AgW₅ (100) surface (Cmmm, No. 65), 9.1 Å thick layer / r²SCAN / work function Φ: 4.93 eV
Zn₈Ag₂Ir (001) surface (Immm, No. 71), 5.7 Å thick layer / GGA-PBEsol / D(E) averaged from about 0.2 eV below to about 0.2 eV above E_F: 0.333 states/eV per atom
K2CePaSe4 (P2/m) / r²SCAN+rVV10 / DOS(E_F) (with SOC): 0.44 per eV per atom
Be₄HgS₂Te₃ (R3m, No. 160) / optB86b-vdW / D(E) averaged from about 0.2 eV below to about 0.2 eV above E_F: 0.074 states/eV per atom
ZrSnTe (P4/nmm), Sn 3d core level, reference: white tin, in space group 141 / r²SCAN / XPS binding energy referenced to E_F: 485.03 eV / XPS chemical shift: 0.13 eV / initial-state contribution to the binding energy shift: -0.02 eV / final-state relaxation component of ΔBE: 0.15 eV
MgRb₃Cs₃Cl₈ (R3̄m, No. 166) / r²SCAN+rVV10 / density of states effective mass for electrons: 0.55 m_0 / 300 K effective density of conduction-band states N_C: 1e+19 cm⁻³ / ΔE to next CB: 1.25 eV / effective mass (holes): 3.9 m_0 / effective hole mass for density of states calculations: 11 m_0 / effective density of states at the valence band edge at 300 K: 9.1e+20 cm⁻³
BaCsSb (P6₃/mmc, No. 194) / GGA-PBEsol / θ_D from the mean sound velocity: 167.1 K
Al₁₂Pt₇La₂ (P6̄, No. 174) / r²SCAN / ħω_p (intraband, unscreened): 3.37 eV / smallest principal Drude plasma energy ħω_p: 2.04 eV / lowest volume plasmon energy E_p: 16.10 eV / solar-weighted absorptance of an optically thick sample: 42 % / luminous transmittance T_lum for a 10 nm thin film: 27 % / spectral width of the hyperbolic regime: 0.00 eV
3R-gallium(II) selenide / SevenNet-l3i5+D3(BJ) (machine-learned potential) / lowest q = 0 optical phonon frequency ν_opt (minus sign if imaginary): 46.36 cm⁻¹
CeCoIn5 (P4/mmm) / GGA-PBEsol / second-order elastic constant C33: 141 GPa / second-order elastic constant C44: 42.6 GPa / second-order elastic constant C66: 50.8 GPa
wolframite-type indium niobate, evaluated at temperature T = 600 K / r²SCAN / force from third-order IFCs as % of that from second-order IFCs at classical thermal displacements: 21 / four-phonon percentage of the total scattering rate of heat-carrying phonons: 8 / percentage contribution of tunneling to thermal conductivity: 13
MgCaP₂Se₆ (R3, No. 146) / r²SCAN and r²SCAN+rVV10 / static dielectric constant ε_0: 8.1